Simulation summary

- alpha-quartz GeO₂ (#152), pair made of a substitutional F impurity at the O site and a substitutional Hf impurity at the Ge site: PBE0 association energy ((F_{O}-Hf_{Ge})• formed from F_{O}• + Hf_{Ge}×, energy released on pairing) 0.49 eV
- corundum (Al₂O₃), pair made of a substitutional La impurity at the Al site and the O vacancy: DFT-HSE06 association energy ((La_{Al}-V_{O})•• formed from La_{Al}× + V_{O}••, energy released on pairing) 2.60 eV, association energy ((La_{Al}-V_{O})• formed from La_{Al}× + V_{O}•, energy released on pairing) 1.86 eV, association energy ((La_{Al}-V_{O})× formed from La_{Al}× + V_{O}×, energy released on pairing) 1.23 eV, association energy ((La_{Al}-V_{O})′ formed from La_{Al}× + V_{O}′, energy released on pairing) 2.16 eV, association energy ((La_{Al}-V_{O})′′ formed from La_{Al}× + V_{O}′′, energy released on pairing) 2.08 eV
- beta-Ga2O3 (C2/m), N on O's site next to Zr on Ga's site: PBE0 (remark: N_O–Zr_Ga(+5) may not be converged; the host may rearrange around N_O–Zr_Ga(+5)) association energy ((N_{O}-Zr_{Ga})••••• formed from N_{O}•••• + Zr_{Ga}•, energy released on pairing) -2.38 eV
- bixbyite In₂O₃ (#206), pair made of a substitutional Ti impurity at the In site and the In vacancy: DFT-HSE06 association energy ((Ti_{In}-V_{In})′′ formed from Ti_{In}• + V_{In}′′′, energy released on pairing) 1.55 eV
- α-quartz O₂Si, pair made of a substitutional F impurity at the O site and a substitutional P impurity at the Si site: DFT-HSE06 association energy ((F_{O}-P_{Si})× formed from F_{O}′ + P_{Si}•, energy released on pairing) 3.05 eV
- monoclinic O₂Zr, pair made of a substitutional Al impurity at the Zr site and a substitutional N impurity at the O site: DFT-r2SCAN (remark: Al_Zr–N_O(+4) has rearranged away from the named sites) association energy ((Al_{Zr}-N_{O})•••• formed from Al_{Zr}× + N_{O}••••, energy released on pairing) 2.89 eV
- cubic AsGa, pair made of a substitutional Mg impurity at the Ga site and the H interstitial: DFT-HSE06 association energy (Fermi level at the valence band maximum, energy released on pairing) 0.62 eV, association energy (Fermi level in the middle of the gap, energy released on pairing) 0.62 eV, association energy (Fermi level at the conduction band minimum, energy released on pairing) -0.15 eV, association energy (neutral defects, energy released on pairing) 1.97 eV
- wurtzite OZn (#186), pair made of a substitutional Ag impurity at the Zn site and a substitutional S impurity at the O site: DFT-HSE06 association energy (Fermi level in the middle of the gap, energy released on pairing) 0.48 eV, association energy (Fermi level at the conduction band minimum, energy released on pairing) 0.18 eV, association energy (neutral defects, energy released on pairing) 0.61 eV